Calculated properties

DFT (r2SCAN) predicts that Zr$_{2}$Sb [C2/m] has a real part ε$_{1}$ of the complex permittivity for 633 nm light of 2.8 and an ε$_{2}$ at 633 nm of 20.

hybrid DFT (HSE06) predicts that Ga$_{2}$Mn$_{5}$Ge [I$\bar{4}$m2] ((001) in-plane biaxial strain of +2%, no out-of-plane cell relaxation) (remark: not the ground state) has a calculated E$_{gap}$ of 0.00 eV.

In experiments on ZnF2 (P42/mnm), the formation enthalpy is -764.4 kJ/mol (298 K, fluorine bomb calorimetry). revPBE+D3 gives tetragonal ZnF$_{2}$ a formation energy per atom of -2.17 eV per atom.

HISS gives Nb5MnPt4 [P4/mmm] (on the lattice of Nb5MnRh4) an average DOS within approximately ±0.2 eV of the Fermi level of 0.518 states/eV per atom.

DFT (r2SCAN) gives the (11$\bar{2}$0) face of Zn$_{3}$Fe [P6$_{3}$/mmc] a WF of 4.39 eV.

DFT (r2SCAN) gives CaSc4Pd5 [P4/mmm] an elastic tensor component C$_{11}$ of 147 GPa, an elastic tensor component C$_{12}$ of 80.2 GPa, an elastic tensor component C$_{13}$ of 69.7 GPa, an elastic tensor component C$_{33}$ of 167 GPa, an elastic tensor component C$_{44}$ of 34.4 GPa and an elastic tensor component C$_{66}$ of 43.2 GPa.

r2SCAN+rVV10 predicts that Hf$_{5}$Te$_{2}$ [I4/mmm] has an exfoliation energy normalised by in-plane area of 29.4 meV Å⁻² and an exfoliation energy excluding the vdW contribution of 7.6 meV Å⁻².

r2SCAN+rVV10 gives Mn2GeBr6 [P-31m] a formation energy per atom of -1.21 eV per atom.

DFT (r2SCAN) predicts that the XPS P 2p signal of FeCoP$_{4}$O$_{12}$ [C2/c] (reference: CoP, in space group 62) has an E$_{B}$ referred to the valence-band maximum (VBM) of 134.86 eV and an initial-state contribution to the core-level shift of 2.70 eV.

hybrid DFT (HSE06) gives HfHTeCl [R3m] a calculated direct gap E$_{g}$^dir of 2.54 eV, a calculated band gap in the presence of spin-orbit coupling of 2.03 eV and a calculated minimum direct band gap with spin-orbit coupling of 2.36 eV.

DFT (r2SCAN) predicts that NaAl(CO$_{3}$)(OH)$_{2}$ [Imma] has a √⟨u²⟩ per Cartesian component for Na at 298 K of 0.132 Å, a √⟨u²⟩ per Cartesian component for Al at 298 K of 0.085 Å, a √⟨u²⟩ per Cartesian component for H at 298 K of 0.146 Å, a √⟨u²⟩ per Cartesian component for C at 298 K of 0.090 Å and a √⟨u²⟩ per Cartesian component for O at 298 K of 0.102 Å.

r2SCAN+U gives VMgF$_{6}$ [P$\bar{1}$] an rms displacement u$_{rms}$ of Mg along [010] at T = 298 K of 0.096 Å, an rms thermal displacement of Mg atoms parallel to c at 298 K of 0.088 Å and an rms thermal displacement of V atoms parallel to c at 298 K of 0.078 Å.

r2SCAN+rVV10 with HSE06 band edges predicts that a Te antisite on the Ga site (Te$_\text{Ga}$) in chalcopyrite GaCuTe$_{2}$ (at the allowed chemical potentials that minimize its formation energy) has an E$_{form}$ at the VBM (q = +1) of 1.25 eV, an E$_{form}$ at the VBM (q = 0) of 1.61 eV, an E$_{form}$ at the VBM (q = -1) of 2.35 eV, an E$_{form}$ at the VBM (q = -2) of 3.59 eV and an E$_{form}$ at the VBM (q = -3) of 4.89 eV.

HSE06+D3 predicts that YFe3 [R-3m] has a formation energy per atom of 0.03 eV per atom.

r2SCAN+U gives TaTiCoO$_{6}$ [P4$_{2}$nm] an electric field gradient (EFG) V$_{zz}$ at cobalt nuclei of -2.59 ×10²¹ V/m², a cobalt electric field gradient (EFG) asymmetry parameter of 0.57, an absolute value of eQV_zz/h at the cobalt nucleus of 26.3 MHz, a highest nuclear quadrupole resonance frequency of cobalt of 5.45 MHz, an electric field gradient (EFG) V$_{zz}$ at titanium nuclei of 1.95 ×10²¹ V/m² and a titanium electric field gradient (EFG) asymmetry parameter of 0.82.

DFT-LDA predicts that GaAlAg$_{5}$Ca [Cmcm] (remark: doubtful: it includes the strain energy of another functional's geometry) has a formation energy per atom of -0.14 eV per atom.

DFT (r2SCAN) gives Cu$_{2}$ScLaO$_{2}$Te$_{2}$ [P4mm] (with the lattice vectors of LaYCu$_{2}$O$_{2}$Te$_{2}$) a calculated E$_{gap}$ of 0.39 eV.

DFT (r2SCAN) gives HfPt5Sb [P4/mmm] (remark: metallic, and in good metals electrons carry most of the heat) a ratio of bulk modulus to shear modulus of 3.49, a longitudinal speed of sound of 3.96 km/s, a shear wave velocity of 1.80 km/s, an average elastic wave velocity v$_{m}$ of 2.03 km/s, a T$_{D}$ of 233 K and a minimum lattice thermal conductivity κ$_{min}$ of 0.62 W/(m K).

DFT (r2SCAN) gives the (010) face of SnGaAg$_{2}$Sr [Imm2] (slab thickness = 4.5 Å) a calculated E$_{gap}$ of 0.00 eV.

r2SCAN + spin-orbit coupling gives SnLi$_{2}$F$_{6}$ [P$\bar{3}$1m] a SOC-induced valence-band spin splitting of 0.00 meV, a linear-in-k valence-band spin-splitting parameter of 0.00 eV Å, an energy separation of the spin-split conduction bands of 0.00 meV and a CB spin-splitting coefficient α of 0.00 eV Å.

vdW-DF-C09 predicts that a neutral Ru antisite on the Ge site (Ru$_\text{Ge}$) in GaZn$_{2}$Ru$_{4}$Ge [P4/mmm] (32-site supercell) has an average DOS within approximately ±0.4 eV of the Fermi level of 1.074 states/eV per atom.

r2SCAN+rVV10 gives TaN(10$\bar{1}$0) (P$\bar{6}$m2) on Te(10$\bar{1}$0) (remark: this method failed a lab check: work of separation) a work per unit area to separate the interface into two free surfaces of 0.47 J/m².

DFT (r2SCAN) predicts that Mg$_{2}$Ag$_{3}$SbO$_{6}$ [P3$_{1}$12] has a Raman shift of the strongest line of 537 cm^-1, an area % of the strongest Raman peak of 52, an absolute Raman scattering efficiency of the strongest line of 220 ×10⁻⁹ per cm per sr, a summed Raman efficiency ΣS_i (all peaks) of 430 ×10⁻⁹ per cm per sr and a Tr(ε$_{∞}$)/3 of 4.93.

r2SCAN+rVV10 predicts that B1 CaPo (temp. 300 K) has a frequency below which phonons contribute 50% of κ$_{L}$ of 45 cm^-1 and a frequency below which phonons contribute 90% of κ$_{L}$ of 67 cm^-1.

DD-r2SCANH with spin-orbit coupling predicts that Ir$_{4}$Si$_{3}$As$_{2}$Te$_{3}$ [P$\bar{1}$] has an E$_{g}$^dir − E$_{g}$ (DD-r2SCANH) of 0.00 eV.

r2SCAN+rVV10 predicts that KNO$_{3}$(11$\bar{2}$0) on Ga$_{2}$AsP(100) [zincblende (110)] has a work per unit area to separate the interface into two free surfaces of 0.343 J/m², a minimum distance across the interface d$_{min}$ of 2.13 Å and an interface dipole Δ of -1.49 eV.

r2SCAN+rVV10 predicts that C$_{4}$H$_{12}$Cl$_{9}$NW$_{3}$ [P$\bar{3}$m1] has an electron DOS mass m$_{de}$ of 5.3 m0, a conduction band effective density of states N$_{c}$ at 300 K of 3.1e+20 cm⁻³, an energy separation to the next conduction band of the same spin of 0.26 eV, a m$_{h}$* (DOS) of 21 m0, a hole effective density of states (Nv) at 300 K of 2.5e+21 cm⁻³ and a valence-band separation E$_{v1}$ − E$_{v2}$ within the VBM spin channel of 0.00 eV.

DFT (r2SCAN) predicts that Pd$_{3}$MgCa$_{2}$Sb$_{4}$ [P$\bar{4}$m2] has a density of states at the Fermi energy including spin-orbit interaction of 0.39 per eV per atom.

r2SCAN+rVV10 predicts that BaHI [P4/nmm] has a lattice vibrational free energy at 50 K of 55 meV atom⁻¹, a lattice vibrational free energy at 100 K of 48 meV atom⁻¹, a lattice vibrational free energy at 200 K of 25 meV atom⁻¹, a lattice vibrational free energy at 298 K of -7 meV atom⁻¹, a lattice vibrational free energy at 600 K of -142 meV atom⁻¹ and a lattice vibrational free energy at 1000 K of -377 meV atom⁻¹.

N12 predicts that damiaoite (In$_{2}$Pt) (sheared by +4.5% between the [110] and [001] axes) has a lowest q = 0 optical phonon frequency ν$_{opt}$ (minus sign if imaginary) of 127.8 cm^-1.

r2SCAN+rVV10 with HSE06 band edges gives H in an interstitial position (H$_\text{i}$) in ordered Hg$_{0.75}$Cd$_{0.25}$S [I$\bar{4}$2m] (at the allowed chemical potentials that minimize its formation energy) a formation energy ΔE$_{f}$ with the Fermi level at the center of the bandgap of 0.52 eV.

r2SCAN+rVV10 shifted to the HSE06 gap predicts that RbNaMgBr4 [P21/m] has a direct optical absorption onset E$_{onset}$ at 1 μm⁻¹ of 5.33 eV, a calculated offset of the absorption onset above the band gap of 0.10 eV, a direct optical absorption onset E$_{onset}$ at 10 μm⁻¹ of 6.29 eV, a direct contribution to the absorption coefficient at 589 nm of 0.00 per μm and a theoretical maximum power conversion efficiency of a 0.5 μm thick solar cell from direct absorption of 0.0 %.